Sc2Co5SiB2 [P4/mbm] by r²SCAN -> unit-cell volume 215.0 Å³, number of atoms in the cell 20, volume per atom 10.75 Å³
Fr2MnTiS4 [Fddd] by r²SCAN+rVV10 -> unit-cell volume 2046 Å³, number of atoms in the cell 64
cadmium diarsenide [I4_122, no. 98] by PBEsol -> unit-cell volume 294.9 Å³, number of formula units Z 4, volume per atom 24.58 Å³
Sr2PtAg3Sn4 [P-4m2, no. 115] by r²SCAN -> unit-cell volume (Z = 1) 249.8 Å³, volume per atom 24.98 Å³
Fe2PtMn [I4/mmm, no. 139] by PBE (remark: not the ground state) -> unit-cell volume 108.4 Å³, number of formula units Z 2
Ti7GaN2 [Fm-3m, no. 225] by MS1 -> unit-cell volume (Z = 4) 566.6 Å³, volume per atom 14.16 Å³
carbon [Fmmm, no. 69] by LDA -> unit-cell volume 69.64 Å³, number of atoms in the cell 8
cristobalite-type germanium oxide [P4_12_12, no. 92] by LDA -> unit-cell volume (12 atoms) 165.1 Å³, volume per atom 13.76 Å³
BaTi2O5 [C2] by r²SCAN -> unit-cell volume (Z = 6) 612.5 Å³, volume per atom 12.76 Å³
Ga2Sc4N3P3 [P3m1] by HSE06 -> unit-cell volume (12 atoms) 215.4 Å³
wolframite-type iron(II) tungstate by r²SCAN+D4 -> unit-cell volume 131.9 Å³, number of atoms in the cell 12
Ba2AgSbO6 [I4/m] by r²SCAN -> unit-cell volume (20 atoms) 292.0 Å³, volume per atom 14.60 Å³